Simulation summary

When LaYO3 [R3c] is calculated with the RPA on formation and cohesion (on PBEsol's orbitals), the random-phase-approximation (RPA) formation energy is -3.68 eV per atom.